DFT results

Within r2SCAN, Ba2ScRhO6 (space group Fm-3m, cubic) is found to have a magnetic moment per formula unit of 2.0 μB.
Zn3Si5P6 (space group R3, rhombohedral) was studied in LAK, where its magnetic moment equals 0.00 μB/formula unit.
Cu2ZnSnS4 (space group Pmn2_1, orthorhombic) was studied in r2SCANh, where its magnetic moment equals 0.00 μB per formula unit.
Within r2SCAN+rVV10, Ag2MnCr2S6 (space group C2/m) (remark: other calculations of this phase find no net moment) is found to have a magnetic moment of 9.00 μB per formula unit.
Within HSE06+D3, sphalerite-type CuF is found to have a net magnetic moment of 0.00 μB per formula unit.
Fe5Ga (space group Cmmm, orthorhombic) was studied in PBEsol+SOC, where its magnetic moment equals 11.47 μB per formula unit.
γ-LiFeO2 was studied in r2SCAN+U, where its magnetic moment equals 0.00 μB/formula unit.
Within r2SCAN, BaPt3In2 (space group P6/mmm, hexagonal) is found to have a M_tot per f.u. of 0.00 μ_B.
Within r2SCAN, Pt5AlP (space group P4/mmm, tetragonal) is found to have a magnetic moment per formula unit of 0.00 μB.
Y2MoTe3O12 (space group Pnma) was studied in HSE06+D3, where its total spin moment equals 0.00 μB/formula unit.
Sc10Ga3Te3 (space group P-62m, hexagonal) was studied in r2SCAN, where its magnetic moment equals 0.00 μB per formula unit.
Nb8O9N7 (space group Pmm2) was studied in r2SCAN, where its net moment equals 0.00 μB/formula unit.
Within r2SCAN, KSmCu2As2 (space group P-3m1, trigonal) (remark: 4f moments left out) is found to have a total magnetic moment of 0.00 μB per formula unit.
Within r2SCAN, KMnO4 (space group I41/a) is found to have a magnetic moment of 0.00 μB per formula unit.
Within r2SCAN, PdNi4 (space group I4/m, tetragonal) is found to have a net magnetic moment of 3.38 μB per formula unit.
Within r2SCAN+rVV10, SrZnSi (space group P6_3/mmc, hexagonal) is found to have a total spin moment per formula unit of 0.00 μB.
V3Fe4 (space group I4/mmm, tetragonal) was studied in r2SCAN (remark: doubtful; another spin order may be lower), where its total magnetic moment per formula unit equals 6.22 μB.
Within r2SCAN+rVV10, Sr3IrZn3 (space group C2/m, monoclinic) is found to have a total spin moment per formula unit of 0.00 μB.
CaTe3O8 (space group C2/c, monoclinic) was studied in HSE06, where its total magnetic moment equals 0.00 μB/formula unit.
Within r2SCAN, CsPaIrO6 (space group Imma) is found to have a M_tot per f.u. of 0.00 μ_B.
Within r2SCAN+rVV10, gamma-CuI (space group F-43m) is found to have a total spin moment per formula unit of 0.00 μB.
Be15Zr6Co8 (space group Fm-3m, cubic) was studied in PBE, where its net magnetic moment equals 0.00 μB/formula unit.
Within r2SCAN, MnAu (space group Pm-3m) (remark: not the ground state) is found to have a magnetic moment of 4.32 μB/formula unit.
Within r2SCAN, HfWRe2N6 (space group Amm2, orthorhombic) is found to have a net moment per formula unit of 0.00 μB.